At the mBEEF level, ILi2O6Y in R-3, no. 148 (external pressure of 8 GPa) shows an atomic volume of 10.8 Å^3/atom. According to r2SCAN meta-GGA, PrEr3S6 in P21/m has an rms vibrational amplitude of praseodymium along a single axis at T = 298 K of 0.080 Å, an rms vibrational amplitude of erbium along a single axis at T = 298 K of 0.084 Å and an rms vibrational amplitude of sulfur along a single axis at T = 298 K of 0.085 Å. At the r2SCAN+SOC level, electron transport in Cs2S3Si in C2/m, no. 12 shows a Seebeck coefficient at 600 K and a carrier concentration of 1e+18 cm⁻³ of -645 uV/K, a Seebeck coefficient at 600 K and a carrier concentration of 1e+19 cm⁻³ of -447 uV/K, a Seebeck coefficient at 600 K and a carrier concentration of 1e+20 cm⁻³ of -251 uV/K and a Seebeck coefficient at 600 K and a carrier concentration of 1e+21 cm⁻³ of -71 uV/K. According to r2SCAN meta-GGA, La2IrPt3Al4 in P-4m2 has a resistivity–mean free path product along the worst axis of 27.5 ×10⁻¹⁶ Ω m². According to HSE06 with r2SCAN's spin-orbit shift, CaI2 on In2Se3-tet has a theoretical E_g(In2Se3-tet) of 1.50 eV and a theoretical E_g(CaI2) of 4.65 eV. According to DFT-LDA, Mg4SSeTe2 in R3m, no. 160 has a hole effective mass (harmonic mean over directions) of 0.479 mₑ. According to r2SCAN meta-GGA, Ca2FeH6 in Fm-3m has an electric field gradient V_zz at Ca of 0.00 ×10²¹ V/m², an electric field gradient V_zz at Fe of 0.00 ×10²¹ V/m², an electric field gradient V_zz at H of 0.81 ×10²¹ V/m², an asymmetry parameter of the electric field gradient at H of 0.00, an abs(C_Q) for H of 0.056 MHz and a highest H NQR frequency of 0.042 MHz. According to HISS, Sc5GeTe5 in C2/m has a theoretical bandgap energy of 0.00 eV. According to r2SCAN meta-GGA, C4KN3 in P-1, no. 2 has a ΔE_f of 0.09 eV/atom. At the OFR2 level, Au3Hf2Li in P4mm, no. 99 shows a ΔE_f of -0.43 eV/atom. According to a learned potential, on a structure that the potential relaxed and DFT didn't, Al2MnSc in Cmcm, no. 63 has a mean atomic volume of the structure optimised with a machine-learned potential and not with DFT of 17.20 Å^3/atom, an E_f (MLIP energy and geometry, not DFT-relaxed) of -0.317 eV/atom and an energy relative to competing phases from a machine-learning potential, on a geometry optimized with the potential but not with DFT of 93 meV/atom. According to r2SCAN+U, CoCrO3 in R-3, no. 148 has an electron band mass of 4.50 mₑ. According to r2SCAN meta-GGA, Ag2Ga2Mg in I4/mmm, no. 139 has a g(E_F) of 0.34 per eV per atom. At the r2SCAN+rVV10 level, zinc hafnium tin indium oxide glass (Hf/(Zn+Hf+Sn+In) = 0.17, Sn/(Zn+Hf+Sn+In) = 0.16, In/(Zn+Hf+Sn+In) = 0.14) (remark: a learned potential made the glass) shows a Cahill-Watson-Pohl minimum thermal conductivity at T = 300 K of 0.96 W/(m K), a Cahill-Pohl minimum thermal conductivity at high temperature of 1.1 W/(m K), a longitudinal elastic wave speed of 5.17 km s⁻¹ and a transverse sound velocity of 2.56 km s⁻¹. According to DFT (PBEsol), Co2Ni2SiSn in Pmc2_1, no. 26 (SL with (m, n) = (1, 1)) (remark: doubtful: the average over energy may be far from the value at the Fermi level itself, and can even change the other way) has a density of electronic states g(E) within roughly 0.4 eV on either side of the Fermi level of 0.978 states/eV per atom. At the r2SCAN+U level, B7BrCr3O13 in F-43c, no. 219 shows a slope of E_g versus pressure of 16.8 meV/GPa, a theoretical V(dE_g/dV) of -2.84 eV, a theoretical rate of change of the minimum vertical gap with the natural logarithm of volume of -3.00 eV, a log-log slope of magnetic moment versus volume of 0.10 and a modulus of hydrostatic compression of 169 GPa. At the r2SCAN+rVV10 level, MnNa3Pu2Se6 in C2/m, no. 12 shows a saturation magnetization of 0.55 T and an electron spin polarisation at ε_F of 100 %. According to r2SCAN+U, Bi2CoO6Sn in P2_1/c, no. 14 has a Bader volume averaged over Bi sites of 16.9 Å^3, a Bader volume averaged over Co sites of 9.3 Å^3, a Bader volume averaged over Sn sites of 9.8 Å^3 and a Bader volume averaged over O sites of 12.6 Å^3. At the r2SCAN meta-GGA level, NbFe4Au in F-43m shows a shear modulus G of 77.7 GPa, a Young's modulus E of 201 GPa, a Poisson's ratio of 0.29, a calculated density of 10.5 g/cm^3, a modulus of hydrostatic compression of 162 GPa and a universal anisotropy factor A_U of 0.97. At the r2SCAN+rVV10 level, a (0 0 1)-oriented surface of C2F4 in P2_1/c, no. 14 shows a specific surface energy of 0.14 J m-2. At the r2SCAN+rVV10 shifted to the HSE06 gap level, H3RbSe in Pmc2_1, no. 26 shows a long-wavelength refractive index of 1.70, an ion-clamped dielectric constant of 2.89, a refractive index at 589 nm of 1.75, a long-wavelength Δn of 0.094, a birefringence at a wavelength of 589 nm of 0.104 and an Abbe's number of 20. According to HSE06 hybrid DFT, Eu5Ru2O12 in C2/m has a theoretical bandgap energy of 2.10 eV. At the r2SCAN meta-GGA level, LaO(O2) in Cmcm (remark: without LO-TO splitting) shows a maximum zone-center phonon frequency (no LO-TO splitting) of 1229 cm-1. According to r2SCAN meta-GGA, Be substituting for Fe in Fe3Ge in Pm-3m (1 in 24) (remark: doubtful) has a total spin magnetic moment of the cell of 61.13 μB. At the r2SCAN meta-GGA level, Al7O48WY24 in P1, no. 1 shows a compression modulus of 150 GPa. At the r2SCAN meta-GGA level, RhRuZr2 in P4/mmm, no. 123 shows a volume-normalised absorption cross-section of a small spherical particle in water over 400–700 nm of 13 μm²/μm³ and a volume-normalised absorption cross-section of a small spherical particle in water over 700–1350 nm of 6.7 μm²/μm³. At the r2SCAN+SOC level, FeLu6Sb2 in P-62m, no. 189 shows a MAE/V of 0.59 MJ/m³ and a MCA energy of 0.83 meV per magnetic atom. At the RPBE level, a (10-12)-oriented surface of GdInPt2 in P6_3/mmc, no. 194 shows a RPBE ΔE_ads(*H) of -0.24 eV, a ΔE_ads(CH3) at the RPBE level of 0.67 eV and a RPBE adsorption energy of H relative to that of CH3 of -0.90 eV. According to r2SCAN+rVV10, Bi4La8SnTe3 in R-3m, no. 166 has a DOS at E_F with SOC of 0.35 per eV per atom. In experiments on unstrained LiO3Ta (R3c), the refractive index is 2.175 (single crystal, at 589 nm). According to HSE06+BSE, ferroelectric LiO3Ta in R3c, no. 161 (+3% uniaxial deformation along [0001]) has a lowest direct exciton binding energy of 0.565 eV and a refractive index at 589 nm including excitonic effects of 2.351. At the r2SCAN meta-GGA level, AgPd3Sb in P2_1/m, no. 11 shows a compression modulus of 134 GPa. At the HSE06 hybrid DFT level, V_La in A-La2O3 (remark: the host may rearrange around v_La(-1)) shows a metastable (-1/-2) thermodynamic transition level above the valence band edge of 2.10 eV and a metastable (-1/-2) thermodynamic transition level below the conduction band edge of 3.21 eV.